Computed values

CaRhN (P42/mmc)
functional: PBEsol+DMFT
Sommerfeld coefficient: 4.005 mJ/(mol K²)

CrIr5, (10-10) film, about 12 Å thick ({11-20} on the underlying hexagonal axes), with Co for the outermost Ir
functional: PBEsol+DMFT
Sommerfeld coefficient: 87.42 mJ/(mol K²)

CdNi5 (Cmmm, no. 65)
functional: PBEsol+DMFT
Sommerfeld coefficient: 82.56 mJ/(mol K²)

Au3In2Pd3 (Pmmm, no. 47), -1% uniaxial strain along [001]
functional: PBEsol+DMFT
Sommerfeld coefficient: 5.720 mJ/(mol K²)

C15 Al2Y
functional: r2SCAN, harmonic, at constant volume
isochoric heat capacity at 298 K from r2SCAN harmonic lattice dynamics: 68.4 J/(mol K)

B2 AlRu, -0.5% biaxial strain in the (110) plane
functional: PBEsol+DMFT
Sommerfeld coefficient: 4.498 mJ/(mol K²)

CoTi2S4 (C2/m), at 2 GPa
functional: PBEsol+DMFT
Sommerfeld coefficient: 22.638 mJ/(mol K²)

MgMo2O4 (Fd-3m)
functional: r2SCAN+U
vibrational contribution to the entropy at 50 K: 6.3 J/(mol K)
vibrational contribution to the entropy at 100 K: 25.2 J/(mol K)
vibrational contribution to the entropy at 200 K: 74.2 J/(mol K)
vibrational contribution to the entropy at 298 K: 121.1 J/(mol K)
vibrational contribution to the entropy at 600 K: 225.4 J/(mol K)
vibrational contribution to the entropy at 1000 K: 310.1 J/(mol K)

Ag2Ir2Ni5Pt7 (I-42m, no. 121)
functional: PBEsol+DMFT
Sommerfeld coefficient: 74.56 mJ/(mol K²)

NiB (P212121)
functional: DFT-r2SCAN
E_above_hull: 108 meV atom⁻¹
cohesion energy: 5.56 eV/atom
total density of states (TDOS) at EF: 0.42 per eV per atom
bare Sommerfeld coefficient: 1.96 mJ/(mol K²)
density: 7.35 g/cm3
experimental value: NiB (CrB type, Cmcm): density 7.13 g/cm³

Ho-211 (BaCuHo2O5)
functional: DFT-r2SCAN
constant-volume heat capacity at 50 K: 37.8 J/(mol K)
constant-volume heat capacity at 100 K: 91.8 J/(mol K)
constant-volume heat capacity at 200 K: 158.4 J/(mol K)
constant-volume heat capacity at 298 K: 188.1 J/(mol K)
constant-volume heat capacity at 600 K: 214.2 J/(mol K)
constant-volume heat capacity at 1000 K: 220.5 J/(mol K)

Cu3Ni8 (100) surface (C2/m, no. 12), 3.8 Å film
functional: PBEsol+DMFT
Sommerfeld coefficient: 357.4 mJ/(mol K²)